Simulation summary

tetragonal zinc(II) fluoride
functional: RPBE
remark: of the electrons alone, at long wavelengths
refractive index: 1.59
birefringence: 0.0372
expt.: refractive index = 1.497 (rutile, single crystal)

rocksalt baria
functional: HSE06+D3
remark: of the electrons alone, at long wavelengths
refractive index: 1.93
birefringence: 0.000
expt.: refractive index = 1.98 (rock-salt, at 589 nm)

dimagnesium silicide (#225)
functional: DFT-PBEsol
remark: of the electrons alone, at long wavelengths
refractive index: 3.94
birefringence: 0.000
expt.: refractive index = 3.65

monoclinic aluminium molybdate
functional: PBE+U
remark: of the electrons alone, at long wavelengths
refractive index: 1.77
birefringence: 0.0233

rock-salt NaF (Fm-3m)
functional: r2SCAN0
remark: of the electrons alone, at long wavelengths
refractive index: 1.32
birefringence: 0.000
expt.: refractive index = 1.325 (NaCl structure, at 589 nm, 298 K)

cadmium thiochromite thiospinel
functional: revPBE+D3
remark: D3 may have made this false; of the electrons alone, at long wavelengths
refractive index: 3.17
birefringence: 0.000
expt.: refractive index = 3.57 (spinel, at 633 nm, 298 K, ellipsometry)

antifluorite dimagnesium stannide, using the r²SCAN-relaxed structure
functional: r2SCAN with independent particles and G0W0's gap, at long wavelengths
refractive index: 3.88
birefringence: 0.000
expt.: refractive index = 4.2 (at 550 nm, approximate value)

ordered Ga0.25Al0.75N (#215)
functional: DFT-r2SCAN
refractive index: 2.128

zincblende indium monophosphide (#216)
functional: DFT (LDA)
remark: of the electrons alone, at long wavelengths
refractive index: 3.41
birefringence: 0.000
expt.: refractive index = 3.45 (zincblende, 298 K)